Simulation summary

| Formula | Symmetry | Theory | Shear elastic modulus [GPa] | Young's modulus E [GPa] | Transverse contraction ratio | Mass density [g/cm^3] | Incompressibility K [GPa] | A^U |
|---|---|---|---|---|---|---|---|---|
| Ca6CoC2N7 | No. 18 | r2SCAN | 30.4 | 78.5 | 0.29 | 2.98 | 59.6 | 1.3 |